Compound & Space group & Theory & Result \\
\hline
NpTlSe$_{2}$F & P2$_{1}$/m & r2SCAN+rVV10 & average Bader volume per Tl atom 31.3 Å³; average Bader volume per Np atom 19.9 Å³; average Bader volume per Se atom 35.5 Å³; average Bader volume per F atom 17.0 Å³ \\
HfPu$_{2}$Li$_{3}$Se$_{6}$ & C2/m & DFT (r2SCAN) & average Bader volume per Li atom 4.1 Å³; average Bader volume per Pu atom 21.8 Å³; average Bader volume per Hf atom 13.8 Å³; average Bader volume per Se atom 35.0 Å³ \\
Ca2ZnP2 & Cmc21 & DFT (r2SCAN) & average Bader volume per Ca atom 14.1 Å³; average Bader volume per Zn atom 15.1 Å³; average Bader volume per P atom 33.3 Å³ \\
GaPtLaCa & Amm2 & DFT (r2SCAN) & average Bader volume per Ca atom 15.2 Å³; average Bader volume per La atom 24.6 Å³; average Bader volume per Pt atom 33.4 Å³; average Bader volume per Ga atom 29.2 Å³ \\
Al$_{2}$GaPd$_{4}$Mg & R$\bar{3}$m & DFT (r2SCAN) & average Bader volume per Mg atom 5.1 Å³; average Bader volume per Pd atom 21.0 Å³; average Bader volume per Ga atom 12.1 Å³; average Bader volume per Al atom 7.7 Å³ \\
SnTlKTe$_{2}$ & C2/m & r2SCAN+rVV10 & average Bader volume per K atom 22.2 Å³; average Bader volume per Tl atom 35.0 Å³; average Bader volume per Sn atom 33.5 Å³; average Bader volume per Te atom 47.7 Å³ \\
ZnBaO$_{2}$ & Pna2$_{1}$ & DFT (r2SCAN) & average Bader volume per Ba atom 25.6 Å³; average Bader volume per Zn atom 11.4 Å³; average Bader volume per O atom 15.6 Å³ \\
RbVO$_{6}$S & P2$_{1}$2$_{1}$2$_{1}$ & DFT (r2SCAN) & average Bader volume per Rb atom 26.7 Å³; average Bader volume per V atom 6.9 Å³; average Bader volume per S atom 3.6 Å³; average Bader volume per O atom 16.3 Å³ \\
Y2TaNi9 & P4/mmm & DFT (r2SCAN) & average Bader volume per Y atom 12.7 Å³; average Bader volume per Ta atom 12.7 Å³; average Bader volume per Ni atom 13.5 Å³ \\
Pu$_{5}$Si$_{3}$ & I4/mcm & DFT (r2SCAN) & average Bader volume per Pu atom 22.8 Å³; average Bader volume per Si atom 24.3 Å³ \\
RbCeCdTe3 & Cmcm & r2SCAN+rVV10 & average Bader volume per Rb atom 29.7 Å³; average Bader volume per Ce atom 22.6 Å³; average Bader volume per Cd atom 22.8 Å³; average Bader volume per Te atom 48.8 Å³ \\
Sn$_{4}$Ag$_{3}$PdBa$_{2}$ & P$\bar{4}$m2 & DFT (r2SCAN) & average Bader volume per Ba atom 27.7 Å³; average Bader volume per Pd atom 24.4 Å³; average Bader volume per Ag atom 24.4 Å³; average Bader volume per Sn atom 27.6 Å³ \\
iodopyromorphite (Pb$_{5}$P$_{3}$O$_{12}$I) & - & DFT (r2SCAN) & average Bader volume per Pb atom 21.7 Å³; average Bader volume per P atom 2.9 Å³; average Bader volume per O atom 15.4 Å³; average Bader volume per I atom 36.0 Å³ \\
Li2USn3Se6 & C2/m & r2SCAN+rVV10 & average Bader volume per Li atom 4.3 Å³; average Bader volume per U atom 21.0 Å³; average Bader volume per Sn atom 23.2 Å³; average Bader volume per Se atom 34.2 Å³ \\
CuRh$_{9}$Fe$_{2}$ & P4/mmm & DFT (r2SCAN) & average Bader volume per Fe atom 9.8 Å³; average Bader volume per Rh atom 14.6 Å³; average Bader volume per Cu atom 10.4 Å³ \\
NbRh2Pd & P4/mmm & DFT (r2SCAN) & average Bader volume per Nb atom 12.3 Å³; average Bader volume per Rh atom 15.7 Å³; average Bader volume per Pd atom 15.3 Å³ \\
Zn$_{3}$Mg$_{6}$Ca$_{2}$ & P$\bar{6}$2m & DFT (r2SCAN) & average Bader volume per Ca atom 16.9 Å³; average Bader volume per Mg atom 15.1 Å³; average Bader volume per Zn atom 47.1 Å³ \\
TlIBr$_{4}$ & C2/c & r2SCAN+rVV10 & average Bader volume per Tl atom 19.8 Å³; average Bader volume per I atom 44.1 Å³; average Bader volume per Br atom 37.1 Å³ \\
ReAgLi$_{2}$Cl$_{8}$ & P2/m & r2SCAN+rVV10 & average Bader volume per Li atom 3.7 Å³; average Bader volume per Ag atom 17.6 Å³; average Bader volume per Re atom 13.0 Å³; average Bader volume per Cl atom 27.8 Å³ \\
2H-VS2 & P63/mmc & r2SCAN+rVV10 & average Bader volume per V atom 8.8 Å³; average Bader volume per S atom 22.2 Å³ \\
C$_{5}$H$_{9}$Br$_{4}$FeN$_{2}$ & P2$_{1}$ & r2SCAN+rVV10 & average Bader volume per N atom 11.3 Å³; average Bader volume per H atom 6.4 Å³; average Bader volume per Fe atom 12.3 Å³; average Bader volume per C atom 10.1 Å³; average Bader volume per Br atom 39.7 Å³ \\
InRu$_{3}$Zr$_{2}$ & P4/mmm & DFT (r2SCAN) & average Bader volume per Zr atom 12.7 Å³; average Bader volume per Ru atom 20.2 Å³; average Bader volume per In atom 15.9 Å³ \\
In$_{3}$Ni$_{12}$Mn & P4/mmm & DFT (r2SCAN) & average Bader volume per Mn atom 10.2 Å³; average Bader volume per Ni atom 12.0 Å³; average Bader volume per In atom 14.0 Å³ \\
Co$_{21}$Re$_{2}$B$_{6}$ & Fm$\bar{3}$m & DFT (r2SCAN) & average Bader volume per Re atom 15.2 Å³; average Bader volume per Co atom 9.8 Å³; average Bader volume per B atom 7.2 Å³ \\
InBr & I4$_{1}$/amd & r2SCAN+rVV10 & average Bader volume per In atom 27.3 Å³; average Bader volume per Br atom 35.1 Å³ \\
BiTl$_{2}$KCl$_{6}$ & R3 & r2SCAN+rVV10 & average Bader volume per K atom 20.5 Å³; average Bader volume per Tl atom 34.9 Å³; average Bader volume per Bi atom 20.4 Å³; average Bader volume per Cl atom 34.6 Å³ \\
FeS2O6 & P-1 & r2SCAN+U & average Bader volume per Fe atom 9.6 Å³; average Bader volume per S atom 8.4 Å³; average Bader volume per O atom 15.4 Å³ \\
U2HfSe6 & C2/m & r2SCAN+rVV10 & average Bader volume per U atom 20.7 Å³; average Bader volume per Hf atom 13.6 Å³; average Bader volume per Se atom 34.3 Å³ \\
C17H12BrFN2O2 & P-1 & r2SCAN+rVV10 & average Bader volume per C atom 9.8 Å³; average Bader volume per H atom 6.2 Å³; average Bader volume per O atom 17.7 Å³; average Bader volume per N atom 12.2 Å³; average Bader volume per Br atom 36.7 Å³; average Bader volume per F atom 16.6 Å³ \\
HfNiSb & P-6m2 & DFT (r2SCAN) & average Bader volume per Hf atom 15.2 Å³; average Bader volume per Ni atom 15.8 Å³; average Bader volume per Sb atom 23.6 Å³ \\
Mn$_{2}$Sr$_{2}$O$_{4}$Se & Pnma & DFT (r2SCAN) & average Bader volume per Sr atom 18.5 Å³; average Bader volume per Mn atom 9.6 Å³; average Bader volume per O atom 14.7 Å³; average Bader volume per Se atom 38.5 Å³ \\
Sr2Zn3Ga4Al & P-4m2 & DFT (r2SCAN) & average Bader volume per Sr atom 19.0 Å³; average Bader volume per Zn atom 19.1 Å³; average Bader volume per Ga atom 23.4 Å³; average Bader volume per Al atom 13.9 Å³ \\